Simulation summary

Compound	Symmetry	Method	Unit cell volume [Å³]	Number of atoms in the cell
SrPdO3	Cmcm	DFT-LDA	234.6	20